Calculated properties

BaCrO4 in P21/c, monoclinic
functional: r²SCAN
energy above the ground-state hull: 0.0 meV atom⁻¹
atomisation energy per atom: 5.39 eV/atom
density: 4.32 g cm⁻³
expt.: BaCrO4 (orthorhombic, barite type, Pnma): density = 4.498 g/cm³

Sr2SiSe4 in Pnma
functional: r2SCAN+rVV10
energy above the ground-state hull: 40 meV atom⁻¹
atomisation energy per atom: 4.37 eV/atom
density: 3.93 g cm⁻³

NaPb2CeTe4 in P2/m
functional: r2SCAN+rVV10
energy above the ground-state hull: 33 meV atom⁻¹
atomisation energy per atom: 3.71 eV/atom
density: 6.68 g cm⁻³
ΔEf with SOC: -0.935 eV/atom

Ag2Mg(SeO3)2 in C2/m, monoclinic
functional: r²SCAN
energy above the ground-state hull: 78 meV atom⁻¹
atomisation energy per atom: 3.73 eV/atom
density: 5.73 g cm⁻³

Cd2PCl in I-42d, tetragonal
functional: r2SCAN+rVV10
energy above the ground-state hull: 61 meV atom⁻¹
atomisation energy per atom: 2.45 eV/atom
density: 4.43 g cm⁻³

AgBSe2 in P-1, triclinic
functional: r2SCAN+rVV10
energy above the ground-state hull: 144 meV atom⁻¹
atomisation energy per atom: 3.75 eV/atom
density: 4.61 g cm⁻³

Mg2ScCl6 in P-1
functional: r2SCAN+rVV10
energy above the ground-state hull: 25 meV atom⁻¹
atomisation energy per atom: 3.97 eV/atom
density: 2.50 g cm⁻³

Na2ScInI6 in R3, rhombohedral
functional: r2SCAN+rVV10
energy above the ground-state hull: 51 meV atom⁻¹
atomisation energy per atom: 3.00 eV/atom
density: 4.21 g cm⁻³
ΔEf with SOC: -1.201 eV/atom

Rb2PbPu3O12 in P-1, triclinic
functional: r2SCAN+U
energy above the ground-state hull: 66 meV atom⁻¹
density: 7.09 g cm⁻³

NH4TlCl4 in I41/a, tetragonal
functional: r2SCAN+rVV10
energy above the ground-state hull: 0.0 meV atom⁻¹
atomisation energy per atom: 2.98 eV/atom
density: 3.27 g cm⁻³
ΔEf with SOC: -0.798 eV/atom

LiInGaI3 in P21/m, monoclinic
functional: r2SCAN+rVV10
energy above the ground-state hull: 88 meV atom⁻¹
atomisation energy per atom: 2.62 eV/atom
density: 4.41 g cm⁻³
ΔEf with SOC: -0.666 eV/atom

Cs6HF5 in C2/m
functional: r2SCAN+rVV10
energy above the ground-state hull: 4 meV atom⁻¹
atomisation energy per atom: 3.43 eV/atom
density: 4.60 g cm⁻³